Computed values

According to Boltzmann equation in r2SCAN, monoclinic Cs₂RbSrSiS₄Br [P2₁/c] (temperature: 300) has an average κL (r2SCAN, 300 K) of 0.30 W/(m K), a κ_lat along the lowest-conductivity axis (T = 300 K, BTE, r²SCAN) of 0.21 W/(m K), a κL anisotropy (max/min) at 300 K from the r²SCAN phonon BTE of 1.71, a r2SCAN Boltzmann-equation mean phonon linewidth relative to frequency at 300 K of 5.21 % and an off-diagonal share of the lattice thermal conductivity at 300 K from r2SCAN Boltzmann transport of 51.23 %. According to Boltzmann equation in r2SCAN, monoclinic CuVF₅ [C2/c] (temperature: 300) (remark: without scattering by spins) has an average κL (r2SCAN, 300 K) of 3.22 W/(m K), a κ_lat along the lowest-conductivity axis (T = 300 K, BTE, r²SCAN) of 1.79 W/(m K) and a κL anisotropy (max/min) at 300 K from the r²SCAN phonon BTE of 2.38. At the Boltzmann equation in r2SCAN level, cubic AlSCl [P2₁3] (temperature: 300) shows an average κL (r2SCAN, 300 K) of 0.54 W/(m K), a κ_lat along the lowest-conductivity axis (T = 300 K, BTE, r²SCAN) of 0.54 W/(m K), a κL anisotropy (max/min) at 300 K from the r²SCAN phonon BTE of 1.00, a r2SCAN Boltzmann-equation mean phonon linewidth relative to frequency at 300 K of 2.60 % and an off-diagonal share of the lattice thermal conductivity at 300 K from r2SCAN Boltzmann transport of 36.00 %. According to Boltzmann equation in r2SCAN, tetragonal PtGe₂O₆ [P4₂/mnm] (temperature: 300) has an average κL (r2SCAN, 300 K) of 35.9 W/(m K), a κ_lat along the lowest-conductivity axis (T = 300 K, BTE, r²SCAN) of 31.77 W/(m K), a κL anisotropy (max/min) at 300 K from the r²SCAN phonon BTE of 1.39, a r2SCAN Boltzmann-equation mean phonon linewidth relative to frequency at 300 K of 0.69 % and an off-diagonal share of the lattice thermal conductivity at 300 K from r2SCAN Boltzmann transport of 1.19 %. At the Boltzmann equation in r2SCAN level, MgTiN2 [P2/c] (temperature: 300) shows an average κL (r2SCAN, 300 K) of 6.25 W/(m K), a κ_lat along the lowest-conductivity axis (T = 300 K, BTE, r²SCAN) of 4.15 W/(m K), a κL anisotropy (max/min) at 300 K from the r²SCAN phonon BTE of 1.82, a r2SCAN Boltzmann-equation mean phonon linewidth relative to frequency at 300 K of 4.87 % and an off-diagonal share of the lattice thermal conductivity at 300 K from r2SCAN Boltzmann transport of 11.19 %.